Simulation summary

With r2SCAN+rVV10, we obtain for Ba6Te5S (space group C2/m) an elastic modulus c44 of 28.1 GPa, an elastic modulus c55 of 28.3 GPa, an elastic modulus c66 of 20.4 GPa, an elastic modulus c15 of -11.0 GPa, an elastic modulus c25 of 10.9 GPa and an elastic modulus c35 of -0.1 GPa.

With DFT (r2SCAN), we obtain for LiYSiO4 (space group Pnma) an electron density-of-states effective mass of 0.60 m_0, a NC (300 K) of 1.2e+19 per cm³, an E_CB2 − E_CB1 of 0.68 eV, a hole effective mass mh* of 4.1 m_0, a valence band DOS mass of 9.7 m_0 and a Nv at 300 K of 7.6e+20 per cm³.

Calculations on CsNa2LaI6 (space group R3) with PET-OMat-S (machine-learned potential) yield a formation energy per atom of -1.56 eV atom⁻¹.

Calculations on ScPtZn (space group Cmcm) with DFT (r2SCAN) yield a mean atomic volume of 17.1 Å³ per atom.

With r2SCAN+U and HSE06, we obtain for Sr3Cr2HfO9 (space group C2) a maximum TSM electromechanical coupling k² of 0.8 %, a maximum effective transverse piezoelectric stress constant of a clamped thin film of 0.51 C/m² and a highest figure of merit for piezoelectric energy harvesting of 0.89 GPa.

Calculations on NaPdCl4 (space group P2_1/c) with r2SCAN+rVV10 yield a magnetic moment of 0.00 μ_B/atom.

Calculations on Ca4CePa3N8 (space group R-3m) with DFT (r2SCAN) yield a magnetic moment of 0.00 μ_B/atom.

Calculations on TiAlSi (space group Fdd2) with DFT (r2SCAN) yield a magnetic moment of 0.00 μ_B/atom.